DFT results

tin telluride (space group P63/mmc) by r²SCAN with spin-orbit coupling → inversion energy by r2SCAN (negative if inverted) -0.42 eV
actinium arsenide AcAs (space group Fm-3m) by r²SCAN with spin-orbit coupling → inversion energy by r2SCAN (negative if inverted) 0.26 eV
stannite Cu2HgSiTe4 (space group I-42m) by r²SCAN with spin-orbit coupling → inversion energy by r2SCAN (negative if inverted) 0.20 eV
barium magnesium germanide Ba3Mg4Ge4 (space group I4/mmm) by r²SCAN with spin-orbit coupling → inversion energy by r2SCAN (negative if inverted) -0.39 eV